First-principles data

* H3LiO5S in Pna2_1, No. 33: DFT (r2SCAN) field gradient Vzz (Li) 0.139 ×10²¹ V/m², field gradient's asymmetry (Li) 0.24, quadrupole coupling size (Li) 0.134 MHz, highest NQR line (Li) 0.068 MHz, field gradient Vzz (S) -1.78 ×10²¹ V/m², field gradient's asymmetry (S) 0.25
* AgAu3Ge4La2 in P-4m2, No. 115: DFT (r2SCAN) field gradient Vzz (La) 3.83 ×10²¹ V/m², field gradient's asymmetry (La) 0.04, quadrupole coupling size (La) 19.1 MHz, highest NQR line (La) 4.09 MHz, field gradient Vzz (Ag) -4.03 ×10²¹ V/m², field gradient's asymmetry (Ag) 0.00
* C13H12Cl2N4OS in P-1: r2SCAN+rVV10 field gradient Vzz (O) -16.4 ×10²¹ V/m², field gradient's asymmetry (O) 0.95, quadrupole coupling size (O) 10.1 MHz, highest NQR line (O) 2.70 MHz, field gradient Vzz (S) -25.0 ×10²¹ V/m², field gradient's asymmetry (S) 0.67
* CuNpO6Sr2 in C2/m, No. 12: r2SCAN+U field gradient Vzz (Sr) -3.15 ×10²¹ V/m², field gradient's asymmetry (Sr) 0.17, quadrupole coupling size (Sr) 23.2 MHz, highest NQR line (Sr) 3.86 MHz, field gradient Vzz (Cu) -15.4 ×10²¹ V/m², field gradient's asymmetry (Cu) 0.06
* CuF6Na2Pb in P2_1/c, No. 14: r2SCAN+U field gradient Vzz (Cu) -23.0 ×10²¹ V/m², field gradient's asymmetry (Cu) 0.09, quadrupole coupling size (Cu) 122 MHz, highest NQR line (Cu) 61.1 MHz
* CuGeAs2 in I-42d: DFT (r2SCAN) field gradient Vzz (Cu) 0.62 ×10²¹ V/m², field gradient's asymmetry (Cu) 0.00, quadrupole coupling size (Cu) 3.28 MHz, highest NQR line (Cu) 1.64 MHz, field gradient Vzz (Ge) 0.30 ×10²¹ V/m², field gradient's asymmetry (Ge) 0.00
* Ca4CuIn3 in P4/mmm, No. 123: DFT (r2SCAN) field gradient Vzz (Cu) -0.55 ×10²¹ V/m², field gradient's asymmetry (Cu) 0.00, quadrupole coupling size (Cu) 2.95 MHz, highest NQR line (Cu) 1.47 MHz
* CdF6InV in C2, No. 5: r2SCAN+U field gradient Vzz (V) 8.16 ×10²¹ V/m², field gradient's asymmetry (V) 0.17, quadrupole coupling size (V) 10.3 MHz, highest NQR line (V) 2.19 MHz
* BiBrCaO2 in P2_1/m, No. 11: DFT (r2SCAN) field gradient Vzz (Ca) 2.74 ×10²¹ V/m², field gradient's asymmetry (Ca) 0.94, quadrupole coupling size (Ca) 2.71 MHz, highest NQR line (Ca) 0.525 MHz, field gradient Vzz (Bi) -53.1 ×10²¹ V/m², field gradient's asymmetry (Bi) 0.41
* Sr4NiGa3 in Pmm2: DFT (r2SCAN) field gradient Vzz (Ni) 1.58 ×10²¹ V/m², field gradient's asymmetry (Ni) 0.17, quadrupole coupling size (Ni) 6.20 MHz, highest NQR line (Ni) 3.12 MHz
* MgSiY in Pnma, No. 62: DFT (r2SCAN) field gradient Vzz (Y) -2.06 ×10²¹ V/m², field gradient's asymmetry (Y) 0.91, field gradient Vzz (Mg) 0.44 ×10²¹ V/m², field gradient's asymmetry (Mg) 0.93, quadrupole coupling size (Mg) 2.12 MHz, highest NQR line (Mg) 0.566 MHz
* La2Ru in Pnma, No. 62: DFT (r2SCAN) field gradient Vzz (Ru) -18.8 ×10²¹ V/m², field gradient's asymmetry (Ru) 0.58, quadrupole coupling size (Ru) 209 MHz, highest NQR line (Ru) 59.3 MHz
* NiV4S8 in C2/m: DFT (r2SCAN) field gradient Vzz (Ni) 0.92 ×10²¹ V/m², field gradient's asymmetry (Ni) 0.67, quadrupole coupling size (Ni) 3.62 MHz, highest NQR line (Ni) 1.94 MHz
* Al2GePt5 in Pbam, No. 55: DFT (r2SCAN) field gradient Vzz (Al) 1.97 ×10²¹ V/m², field gradient's asymmetry (Al) 0.29, quadrupole coupling size (Al) 6.98 MHz, highest NQR line (Al) 2.06 MHz, field gradient Vzz (Ge) 9.05 ×10²¹ V/m², field gradient's asymmetry (Ge) 0.70
* As2Cs2KTl in Ibam, No. 72: r2SCAN+rVV10 field gradient Vzz (Cs) -8.17 ×10²¹ V/m², field gradient's asymmetry (Cs) 0.36, quadrupole coupling size (Cs) 0.678 MHz, highest NQR line (Cs) 0.143 MHz, field gradient Vzz (K) 2.38 ×10²¹ V/m², field gradient's asymmetry (K) 0.98
* NaAcMo2O8 in I-4: DFT (r2SCAN) field gradient Vzz (Na) -0.33 ×10²¹ V/m², field gradient's asymmetry (Na) 0.00, quadrupole coupling size (Na) 0.819 MHz, highest NQR line (Na) 0.409 MHz, field gradient Vzz (Ac) -17.2 ×10²¹ V/m², field gradient's asymmetry (Ac) 0.00
* ZrTi2Fe in P4/mmm: DFT (r2SCAN) field gradient Vzz (Zr) -3.15 ×10²¹ V/m², field gradient's asymmetry (Zr) 0.00, quadrupole coupling size (Zr) 13.4 MHz, highest NQR line (Zr) 4.02 MHz, field gradient Vzz (Ti) 0.89 ×10²¹ V/m², field gradient's asymmetry (Ti) 0.00
* Mg6AgIn2 in P-62m: DFT (r2SCAN) field gradient Vzz (Ag) 4.36 ×10²¹ V/m², field gradient's asymmetry (Ag) 0.00, field gradient Vzz (In) 13.0 ×10²¹ V/m², field gradient's asymmetry (In) 0.00, quadrupole coupling size (In) 243 MHz, highest NQR line (In) 40.5 MHz
* YScAu4Al2 in R-3m: DFT (r2SCAN) field gradient Vzz (Y) -1.18 ×10²¹ V/m², field gradient's asymmetry (Y) 0.00, field gradient Vzz (Sc) -0.51 ×10²¹ V/m², field gradient's asymmetry (Sc) 0.00, quadrupole coupling size (Sc) 2.73 MHz, highest NQR line (Sc) 0.584 MHz
* ordered Hf0.5Ti0.5MnIrAl in P-4m2, No. 115: DFT (r2SCAN) field gradient Vzz (Hf) 3.01 ×10²¹ V/m², quadrupole coupling size (Hf) 245 MHz, highest NQR line (Hf) 50.0 MHz, field gradient Vzz (Ti) 1.01 ×10²¹ V/m², field gradient's asymmetry (Ti) 0.17
* Ba2CeTiO6 in C2/m: DFT (r2SCAN) field gradient Vzz (Ti) 0.048 ×10²¹ V/m², field gradient's asymmetry (Ti) 0.20, quadrupole coupling size (Ti) 0.288 MHz, highest NQR line (Ti) 0.061 MHz
* CeK3Se8Y3 in R-3m, No. 166: r2SCAN+rVV10 field gradient Vzz (K) -1.34 ×10²¹ V/m², field gradient's asymmetry (K) 0.33, quadrupole coupling size (K) 1.95 MHz, highest NQR line (K) 0.992 MHz, field gradient Vzz (Ce) 5.45 ×10²¹ V/m², field gradient's asymmetry (Ce) 0.00
* C10H12AgAsF6N4 in C2/c: r2SCAN+rVV10 field gradient Vzz (Ag) -24.4 ×10²¹ V/m², field gradient's asymmetry (Ag) 0.05, field gradient Vzz (As) -2.74 ×10²¹ V/m², field gradient's asymmetry (As) 0.29, quadrupole coupling size (As) 20.6 MHz, highest NQR line (As) 10.4 MHz
* InLa2OY in P4/mmm, No. 123: r2SCAN+rVV10 field gradient Vzz (La) -6.18 ×10²¹ V/m², field gradient's asymmetry (La) 0.25, quadrupole coupling size (La) 30.8 MHz, highest NQR line (La) 6.55 MHz, field gradient Vzz (Y) -8.74 ×10²¹ V/m², field gradient's asymmetry (Y) 0.00
* AuLa2Sb4 in P-4m2, No. 115: r2SCAN+rVV10 field gradient Vzz (La) -1.21 ×10²¹ V/m², field gradient's asymmetry (La) 0.97, quadrupole coupling size (La) 6.03 MHz, highest NQR line (La) 1.16 MHz
* BiBr8RbZn2 in R-3, No. 148: r2SCAN+rVV10 field gradient Vzz (Rb) 1.57 ×10²¹ V/m², field gradient's asymmetry (Rb) 0.00, quadrupole coupling size (Rb) 5.08 MHz, highest NQR line (Rb) 2.54 MHz, field gradient Vzz (Bi) -0.68 ×10²¹ V/m², field gradient's asymmetry (Bi) 0.00
* CrGa2O6V in R3, No. 146: r2SCAN+U field gradient Vzz (Cr) 0.33 ×10²¹ V/m², field gradient's asymmetry (Cr) 0.00, quadrupole coupling size (Cr) 1.18 MHz, highest NQR line (Cr) 0.590 MHz, field gradient Vzz (V) 9.01 ×10²¹ V/m², field gradient's asymmetry (V) 0.00
* Ag2AlMg2 in C2/c, No. 15: DFT (r2SCAN) field gradient Vzz (Mg) 0.15 ×10²¹ V/m², field gradient's asymmetry (Mg) 0.59, quadrupole coupling size (Mg) 0.733 MHz, highest NQR line (Mg) 0.208 MHz, field gradient Vzz (Ag) 4.15 ×10²¹ V/m², field gradient's asymmetry (Ag) 0.61
* RbK2GeSe3 in C2/m: r2SCAN+rVV10 field gradient Vzz (Rb) -4.65 ×10²¹ V/m², field gradient's asymmetry (Rb) 0.12, quadrupole coupling size (Rb) 15.0 MHz, highest NQR line (Rb) 7.52 MHz, field gradient Vzz (Ge) -4.30 ×10²¹ V/m², field gradient's asymmetry (Ge) 0.05
* CMo2PrSi2 in P4/mmm, No. 123: DFT (r2SCAN) field gradient Vzz (C) 2.81 ×10²¹ V/m², field gradient's asymmetry (C) 0.00
* Br6LiW in C2/m, No. 12: r2SCAN+U+rVV10 field gradient Vzz (Li) 0.175 ×10²¹ V/m², field gradient's asymmetry (Li) 0.04, quadrupole coupling size (Li) 0.169 MHz, highest NQR line (Li) 0.085 MHz, field gradient Vzz (W) 20.9 ×10²¹ V/m², field gradient's asymmetry (W) 0.05
* Br4MnTl in P-1, No. 2: r2SCAN+U+rVV10 field gradient Vzz (Tl) -12.8 ×10²¹ V/m², field gradient's asymmetry (Tl) 0.08, field gradient Vzz (Mn) 1.49 ×10²¹ V/m², field gradient's asymmetry (Mn) 0.42, quadrupole coupling size (Mn) 11.9 MHz, highest NQR line (Mn) 3.46 MHz